DFT results

At the r2SCAN+rVV10 level, C$_{20}$H$_{24}$N$_{2}$ in P$\bar{1}$ shows an energy spacing of the two uppermost valence bands of 0.00 eV.

According to r2SCAN meta-GGA, SrLa$_{2}$ThN$_{4}$ in Fmm2 has an energy spacing of the two uppermost valence bands of 0.00 eV.